Compound; Symmetry; Theory; Result
Nb; -; DFT (PBE); "volume of the conventional unit cell (2 atoms) 36.21 Å³; volume per atom 18.10 Å³"
BeHg₃Te₄; P-43m; r2SCAN+rVV10; "unit cell volume 249.4 Å³; number of atoms in the cell 8"
GaInBP₃; P3m1; MACE-MPA-0 (machine-learned potential); unit cell volume (Z = 1) 116.4 Å³
Al₂AsSb; P-4m2; DFT (PBE); "cell volume 106.7 Å³; number of atoms in the cell 4"
Al₂Ni₃Mo; P4/mmm; EAM (force field); "cell volume 82.72 Å³; number of formula units Z 1"
Ni₄PdPt; F-43m; DFT (r2SCAN); unit-cell volume (24 atoms) 290.2 Å³
SiSe2; P-3m1; rVV10; unit cell volume (3 atoms) 67.21 Å³
Pu₂Li₆O₇; P-1; r2SCAN+U; "unit cell volume (Z = 1) 183.2 Å³; volume per atom 12.21 Å³"
Hf2Pd3Hg; P4mm; DFT (r2SCAN); "conventional cell volume (Z = 1) 105.9 Å³; volume per atom 17.65 Å³"
HfSi2GeO8; Cmm2; DFT (r2SCAN); cell volume (Z = 2) 223.7 Å³
Nb₂LiCsO₆; P4/mmm; DFT (r2SCAN); "conventional cell volume 130.7 Å³; number of formula units Z 1; volume per atom 13.07 Å³"
Zr3VSe8; R-3m; rVV10; "unit cell volume (hexagonal axes) 916.4 Å³; number of atoms in the cell 36; volume per atom 25.45 Å³"
Mo5Si3C; P63/mcm; DFT (PBE); cell volume (18 atoms) 241.9 Å³
YCu2GeP; I4mm; HISS; unit cell volume (10 atoms) 159.5 Å³
CoPtNi2; I-4m2; EAM (force field); conventional cell volume (Z = 2) 92.83 Å³
Al₄CoHf; Pmma; DFT (r2SCAN); "cell volume V 186.0 Å³; number of formula units Z 2"
ZnWN2; P63/mmc; PET-OMat-S (machine-learned potential); cell volume (8 atoms) 80.97 Å³
ScMgTe₂I; I-4m2; LAK; "unit cell volume (Z = 2) 366.6 Å³; volume per atom 36.66 Å³"
IrTb₇Br₁₂; R-3; r2SCAN+rVV10; "cell volume (hexagonal axes) 1873 Å³; number of formula units Z 3; volume per atom 31.21 Å³"
Rb2KAu3Bi2; R-3m; DFT (r2SCAN); "unit cell volume (hexagonal axes) 812.8 Å³; number of formula units Z 3"
Ru₆NbTi; P4/mmm; r2SCAN+SOC; "unit cell volume (8 atoms) 114.1 Å³; volume per atom 14.26 Å³"
AlNiCoMn; P4mm; DFT (PBEsol); "conventional cell volume 46.35 Å³; number of atoms in the cell 4; volume per atom 11.59 Å³"
fluorite-type CuAl₂; -; PET-MAD-S 1.6 (machine-learned potential); "conventional cell volume 191.2 Å³; number of formula units Z 4; volume per atom 15.93 Å³"
CaK₂I₂Br₂; Cm; DFT (r2SCAN); volume of the unit cell (14 atoms) 529.1 Å³
GaCuBaP₂; I-4m2; PET-OMat-S (machine-learned potential); "unit-cell volume 208.5 Å³; number of atoms in the cell 10"
AuPt₄Ti₅; P4/mmm; DFT (PBEsol); conventional cell volume (Z = 1) 152.0 Å³
Be₂SbN₃; Cmc2₁; DFT (PBEsol); volume of the unit cell (24 atoms) 231.5 Å³
Ta₂ZrHfSi₂; Cm; HSE03; "conventional cell volume 208.1 Å³; number of formula units Z 2; volume per atom 17.34 Å³"
AlB₃N₂As₂; P3m1; GFN1-xTB (tight binding); volume of the conventional unit cell (Z = 1) 98.36 Å³
AgCsO; I4/mmm; PET-OMAD-S (machine-learned potential); unit cell volume (24 atoms) 626.8 Å³
HfAgF₅; I-4; DFT (PBEsol); "unit cell volume (Z = 2) 272.2 Å³; volume per atom 19.44 Å³"
CuZn₂; P4/nmm; DFT (r2SCAN); cell volume (Z = 2) 78.62 Å³